Calculated properties

Sr4Zn3Al (space group Pmm2), (001) surface
functional: DFT (r2SCAN)
r²SCAN adsorption energy E_ads of molecularly adsorbed NH₃: -0.66 eV